Ra2SrS3 (radium strontium sulfide) in P-3m1, trigonal was studied in r2SCAN+rVV10 shifted to the HSE06 gap, where its direct optical absorption onset E_onset at 1 μm⁻¹ equals 3.43 eV, its calculated absorption onset relative to the band gap equals 0.17 eV, its direct optical absorption onset E_onset at 10 μm⁻¹ equals 3.75 eV, its 589 nm absorption coefficient due to k-conserving transitions equals 0.00 per μm and its theoretical maximum power conversion efficiency of a 0.5 μm thick solar cell from direct absorption equals 1.5 %.

Cs2ReCl4F2 in C2/m, monoclinic was studied in r2SCAN+rVV10 shifted to the HSE06 gap, where its direct optical absorption onset E_onset at 1 μm⁻¹ equals 3.09 eV, its calculated absorption onset relative to the band gap equals 0.09 eV, its direct optical absorption onset E_onset at 10 μm⁻¹ equals 3.50 eV, its 589 nm absorption coefficient due to k-conserving transitions equals 0.00 per μm and its theoretical maximum power conversion efficiency of a 0.5 μm thick solar cell from direct absorption equals 1.7 %.

NaMgBO3 in C2/c, monoclinic was studied in r2SCAN shifted to the HSE06 gap, where its direct optical absorption onset E_onset at 1 μm⁻¹ equals 6.94 eV, its calculated absorption onset relative to the band gap equals 1.28 eV, its direct optical absorption onset E_onset at 10 μm⁻¹ equals 8.06 eV, its 589 nm absorption coefficient due to k-conserving transitions equals 0.00 per μm and its theoretical maximum power conversion efficiency of a 0.5 μm thick solar cell from direct absorption equals 0.0 %.

Within r2SCAN shifted to the HSE06 gap, NaErSe2 in R-3m (remark: 4f levels left out) is found to have a direct optical absorption onset E_onset at 1 μm⁻¹ of 3.80 eV, a calculated absorption onset relative to the band gap of 1.09 eV, a direct optical absorption onset E_onset at 10 μm⁻¹ of 3.85 eV, a 589 nm absorption coefficient due to k-conserving transitions of 0.00 per μm and a theoretical maximum power conversion efficiency of a 0.5 μm thick solar cell from direct absorption of 0.2 %.

Within r2SCAN+U shifted to the HSE06 gap, NaMnCrCl6 (sodium manganese chromium chloride) in P-31c, trigonal is found to have a direct optical absorption onset E_onset at 1 μm⁻¹ of 3.39 eV, a calculated absorption onset relative to the band gap of 0.07 eV, a direct optical absorption onset E_onset at 10 μm⁻¹ of 3.50 eV, a 589 nm absorption coefficient due to k-conserving transitions of 0.00 per μm and a theoretical maximum power conversion efficiency of a 0.5 μm thick solar cell from direct absorption of 1.1 %.

BaSrGa4O8 in Imm2 was studied in r2SCAN shifted to the HSE06 gap, where its direct optical absorption onset E_onset at 1 μm⁻¹ equals 4.98 eV, its calculated absorption onset relative to the band gap equals 0.04 eV, its direct optical absorption onset E_onset at 10 μm⁻¹ equals 5.51 eV, its 589 nm absorption coefficient due to k-conserving transitions equals 0.00 per μm and its theoretical maximum power conversion efficiency of a 0.5 μm thick solar cell from direct absorption equals 0.0 %.

Cs2RbMo3F12 (cesium rubidium molybdenum fluoride) in R-3m, rhombohedral was studied in r2SCAN+U shifted to the HSE06 gap, where its direct optical absorption onset E_onset at 1 μm⁻¹ equals 4.44 eV, its calculated absorption onset relative to the band gap equals 1.08 eV, its direct optical absorption onset E_onset at 10 μm⁻¹ equals 7.40 eV, its 589 nm absorption coefficient due to k-conserving transitions equals 0.00 per μm and its theoretical maximum power conversion efficiency of a 0.5 μm thick solar cell from direct absorption equals 0.1 %.

BiMnS2Cl in Pnma, orthorhombic was studied in r2SCAN shifted to the HSE06 gap, where its direct optical absorption onset E_onset at 1 μm⁻¹ equals 2.94 eV, its calculated absorption onset relative to the band gap equals 0.22 eV, its direct optical absorption onset E_onset at 10 μm⁻¹ equals 3.18 eV, its 589 nm absorption coefficient due to k-conserving transitions equals 0.00 per μm and its theoretical maximum power conversion efficiency of a 0.5 μm thick solar cell from direct absorption equals 5.0 %.

Within r2SCAN+U shifted to the HSE06 gap, LiTlNiF6 (lithium thallium nickel fluoride) in P42nm, tetragonal is found to have a direct optical absorption onset E_onset at 1 μm⁻¹ of 4.33 eV, a calculated absorption onset relative to the band gap of 0.51 eV, a direct optical absorption onset E_onset at 10 μm⁻¹ of 4.98 eV, a 589 nm absorption coefficient due to k-conserving transitions of 0.00 per μm and a theoretical maximum power conversion efficiency of a 0.5 μm thick solar cell from direct absorption of 0.0 %.

KMnPuBr6 in P-31c was studied in r2SCAN+U+rVV10 shifted to the HSE06 gap, where its direct optical absorption onset E_onset at 1 μm⁻¹ equals 5.24 eV, its calculated absorption onset relative to the band gap equals 1.85 eV, its direct optical absorption onset E_onset at 10 μm⁻¹ equals 5.57 eV, its 589 nm absorption coefficient due to k-conserving transitions equals 0.00 per μm and its theoretical maximum power conversion efficiency of a 0.5 μm thick solar cell from direct absorption equals 0.3 %.

NaSrNpBr6 in P-31c was studied in r2SCAN+rVV10 shifted to the HSE06 gap, where its direct optical absorption onset E_onset at 1 μm⁻¹ equals 4.93 eV, its calculated absorption onset relative to the band gap equals 1.17 eV, its direct optical absorption onset E_onset at 10 μm⁻¹ equals 5.08 eV, its 589 nm absorption coefficient due to k-conserving transitions equals 0.00 per μm and its theoretical maximum power conversion efficiency of a 0.5 μm thick solar cell from direct absorption equals 0.0 %.

Ra2TeS in R-3m, rhombohedral was studied in r2SCAN+rVV10 shifted to the HSE06 gap, where its direct optical absorption onset E_onset at 1 μm⁻¹ equals 2.83 eV, its calculated absorption onset relative to the band gap equals 0.24 eV, its direct optical absorption onset E_onset at 10 μm⁻¹ equals 3.21 eV, its 589 nm absorption coefficient due to k-conserving transitions equals 0.00 per μm and its theoretical maximum power conversion efficiency of a 0.5 μm thick solar cell from direct absorption equals 5.9 %.

Within r2SCAN shifted to the HSE06 gap, ScGa(BO3)2 in R-3 is found to have a direct optical absorption onset E_onset at 1 μm⁻¹ of 6.71 eV, a calculated absorption onset relative to the band gap of 0.20 eV, a direct optical absorption onset E_onset at 10 μm⁻¹ of 6.90 eV, a 589 nm absorption coefficient due to k-conserving transitions of 0.00 per μm and a theoretical maximum power conversion efficiency of a 0.5 μm thick solar cell from direct absorption of 0.0 %.

Within r2SCAN+U shifted to the HSE06 gap, NaAcCoO4 (sodium actinium cobalt oxide) in P21/m, monoclinic is found to have a direct optical absorption onset E_onset at 1 μm⁻¹ of 3.19 eV, a calculated absorption onset relative to the band gap of 0.04 eV, a direct optical absorption onset E_onset at 10 μm⁻¹ of 3.56 eV, a 589 nm absorption coefficient due to k-conserving transitions of 0.00 per μm and a theoretical maximum power conversion efficiency of a 0.5 μm thick solar cell from direct absorption of 2.9 %.

Within r2SCAN shifted to the HSE06 gap with spin–orbit coupling, FrRb2At3 in P-3m1, trigonal is found to have a direct optical absorption onset E_onset at 1 μm⁻¹ of 3.05 eV, a calculated absorption onset relative to the band gap of 0.02 eV, a direct optical absorption onset E_onset at 10 μm⁻¹ of 4.34 eV, a 589 nm absorption coefficient due to k-conserving transitions of 0.00 per μm and a theoretical maximum power conversion efficiency of a 0.5 μm thick solar cell from direct absorption of 3.9 %.

Within r2SCAN+rVV10 shifted to the HSE06 gap, LiMnO4·3H2O in P63mc is found to have a direct optical absorption onset E_onset at 1 μm⁻¹ of 3.47 eV, a calculated absorption onset relative to the band gap of 0.01 eV, a direct optical absorption onset E_onset at 10 μm⁻¹ of 3.49 eV, a 589 nm absorption coefficient due to k-conserving transitions of 0.00 per μm and a theoretical maximum power conversion efficiency of a 0.5 μm thick solar cell from direct absorption of 1.4 %.

Within r2SCAN+rVV10 shifted to the HSE06 gap, C16H20MnN10O4S2 in P-1 is found to have a direct optical absorption onset E_onset at 1 μm⁻¹ of 4.43 eV, a calculated absorption onset relative to the band gap of 1.11 eV, a direct optical absorption onset E_onset at 10 μm⁻¹ of 4.52 eV, a 589 nm absorption coefficient due to k-conserving transitions of 0.00 per μm and a theoretical maximum power conversion efficiency of a 0.5 μm thick solar cell from direct absorption of 0.2 %.

Within r2SCAN+U shifted to the HSE06 gap, MnSnF6 (manganese tin fluoride) in R-3, rhombohedral is found to have a direct optical absorption onset E_onset at 1 μm⁻¹ of 4.67 eV, a calculated absorption onset relative to the band gap of 0.60 eV, a direct optical absorption onset E_onset at 10 μm⁻¹ of 5.56 eV, a 589 nm absorption coefficient due to k-conserving transitions of 0.00 per μm and a theoretical maximum power conversion efficiency of a 0.5 μm thick solar cell from direct absorption of 0.0 %.

Within r2SCAN shifted to the HSE06 gap, SrPbTeO6 in P-31c is found to have a direct optical absorption onset E_onset at 1 μm⁻¹ of 3.88 eV, a calculated absorption onset relative to the band gap of 0.55 eV, a direct optical absorption onset E_onset at 10 μm⁻¹ of 4.42 eV, a 589 nm absorption coefficient due to k-conserving transitions of 0.00 per μm and a theoretical maximum power conversion efficiency of a 0.5 μm thick solar cell from direct absorption of 0.4 %.

C6H10GdN3O11P2 in C2/c, monoclinic was studied in r2SCAN+rVV10 shifted to the HSE06 gap, where its direct optical absorption onset E_onset at 1 μm⁻¹ equals 4.99 eV, its calculated absorption onset relative to the band gap equals 0.08 eV, its direct optical absorption onset E_onset at 10 μm⁻¹ equals 6.12 eV, its 589 nm absorption coefficient due to k-conserving transitions equals 0.00 per μm and its theoretical maximum power conversion efficiency of a 0.5 μm thick solar cell from direct absorption equals 0.0 %.

suzukiite (BaVSi2O7) was studied in r2SCAN+U shifted to the HSE06 gap, where its direct optical absorption onset E_onset at 1 μm⁻¹ equals 5.50 eV, its calculated absorption onset relative to the band gap equals 1.02 eV, its direct optical absorption onset E_onset at 10 μm⁻¹ equals 7.23 eV, its 589 nm absorption coefficient due to k-conserving transitions equals 0.00 per μm and its theoretical maximum power conversion efficiency of a 0.5 μm thick solar cell from direct absorption equals 0.0 %.

CuGaBr4 (copper gallium bromide) in P-42c, tetragonal was studied in r2SCAN+rVV10 shifted to the HSE06 gap, where its direct optical absorption onset E_onset at 1 μm⁻¹ equals 3.37 eV, its calculated absorption onset relative to the band gap equals 0.06 eV, its direct optical absorption onset E_onset at 10 μm⁻¹ equals 3.93 eV, its 589 nm absorption coefficient due to k-conserving transitions equals 0.00 per μm and its theoretical maximum power conversion efficiency of a 0.5 μm thick solar cell from direct absorption equals 1.9 %.

NaZn(SO4)F in C2/c was studied in r2SCAN shifted to the HSE06 gap, where its direct optical absorption onset E_onset at 1 μm⁻¹ equals 7.77 eV, its calculated absorption onset relative to the band gap equals 1.11 eV, its direct optical absorption onset E_onset at 10 μm⁻¹ equals 8.60 eV, its 589 nm absorption coefficient due to k-conserving transitions equals 0.00 per μm and its theoretical maximum power conversion efficiency of a 0.5 μm thick solar cell from direct absorption equals 0.0 %.

Within r2SCAN+rVV10 shifted to the HSE06 gap, Cs2HfI2Br4 in I4/mmm is found to have a direct optical absorption onset E_onset at 1 μm⁻¹ of 3.79 eV, a calculated absorption onset relative to the band gap of 0.17 eV, a direct optical absorption onset E_onset at 10 μm⁻¹ of 3.96 eV, a 589 nm absorption coefficient due to k-conserving transitions of 0.00 per μm and a theoretical maximum power conversion efficiency of a 0.5 μm thick solar cell from direct absorption of 0.4 %.